Computed values

Formula  Space group  Functional  Result
triclinic dimagnesium diborate  -  r2SCAN  rms displacement along one axis at 298 K (Mg) 0.073 Å; rms displacement along one axis at 298 K (B) 0.069 Å; rms displacement along one axis at 298 K (O) 0.078 Å
Ba2Mg2As2O  P63/mmc  r²SCAN+rVV10  rms displacement along one axis at 298 K (Ba) 0.096 Å; rms displacement along one axis at 298 K (Mg) 0.096 Å; rms displacement along one axis at 298 K (As) 0.093 Å; rms displacement along one axis at 298 K (O) 0.093 Å
VO2  P-1  r²SCAN+U  rms displacement along one axis at 298 K (V) 0.068 Å; rms displacement along one axis at 298 K (O) 0.082 Å
Ag2ZnGeS4  Pmn21  r2SCAN  rms displacement along one axis at 298 K (Ag) 0.169 Å; rms displacement along one axis at 298 K (Zn) 0.123 Å; rms displacement along one axis at 298 K (Ge) 0.098 Å; rms displacement along one axis at 298 K (S) 0.114 Å
Sr5Mn5O13  P4/m  r²SCAN+U  rms displacement along one axis at 298 K (Sr) 0.076 Å; rms displacement along one axis at 298 K (Mn) 0.057 Å; rms displacement along one axis at 298 K (O) 0.084 Å
Cu2ZnO4  I41/amd  r2SCAN  rms displacement along one axis at 298 K (Cu) 0.076 Å; rms displacement along one axis at 298 K (Zn) 0.087 Å; rms displacement along one axis at 298 K (O) 0.088 Å
perovskite-type NdRh3B  -  r2SCAN  rms displacement along one axis at 298 K (Nd) 0.069 Å; rms displacement along one axis at 298 K (Rh) 0.070 Å; rms displacement along one axis at 298 K (B) 0.079 Å
BaZnOSe  P3m1  r2SCAN  rms displacement along one axis at 298 K (Ba) 0.117 Å; rms displacement along one axis at 298 K (Zn) 0.119 Å; rms displacement along one axis at 298 K (O) 0.116 Å; rms displacement along one axis at 298 K (Se) 0.106 Å
ThCr2Si2-type BaRh2As2  -  r2SCAN  rms displacement along one axis at 298 K (Ba) 0.106 Å; rms displacement along one axis at 298 K (Rh) 0.082 Å; rms displacement along one axis at 298 K (As) 0.086 Å
Ni5O8  R-3m  r²SCAN+U  rms displacement along one axis at 298 K (Ni) 0.059 Å; rms displacement along one axis at 298 K (O) 0.068 Å
CaMg4S5  C2/m  r2SCAN  rms displacement along one axis at 298 K (Ca) 0.084 Å; rms displacement along one axis at 298 K (Mg) 0.098 Å; rms displacement along one axis at 298 K (S) 0.083 Å
BaMgSn  Pnma  r2SCAN  rms displacement along one axis at 298 K (Ba) 0.117 Å; rms displacement along one axis at 298 K (Mg) 0.123 Å; rms displacement along one axis at 298 K (Sn) 0.104 Å
FrZnI3  Cmc21  r²SCAN+rVV10  rms displacement along one axis at 298 K (Fr) 0.206 Å; rms displacement along one axis at 298 K (Zn) 0.163 Å; rms displacement along one axis at 298 K (I) 0.183 Å
chalcopyrite BeSnN2  -  r2SCAN  rms displacement along one axis at 298 K (Be) 0.073 Å; rms displacement along one axis at 298 K (Sn) 0.059 Å; rms displacement along one axis at 298 K (N) 0.065 Å
TiP-type ZrAs  P63/mmc  r2SCAN  rms displacement along one axis at 298 K (Zr) 0.071 Å; rms displacement along one axis at 298 K (As) 0.068 Å
PtSe  P42/mmc  r2SCAN  rms displacement along one axis at 298 K (Pt) 0.084 Å; rms displacement along one axis at 298 K (Se) 0.079 Å